DFT results

PBEsol+D3(BJ) run on cesium lithium cadmium fluoride CsLiCdF₆ (space group P312, trigonal) finished: volume of the conventional unit cell (Z = 1) = 155.2 Å³